- Hf5NbCo4 in P4/mmm: r2SCAN volume of the unit cell 167.5 Å³, number of atoms in the cell 10
- Li2Pd2Cu in I4/mmm: r2SCAN unit cell volume 134.6 Å³, number of atoms in the cell 10
- Ba3RuO5 in Immm: PBEsol conventional cell volume 292.1 Å³, number of formula units Z 2, volume per atom 16.23 Å³
- Ba2CoSbO6 in P4/mmm: r2SCAN cell volume V (10 atoms) 133.0 Å³, volume per atom 13.30 Å³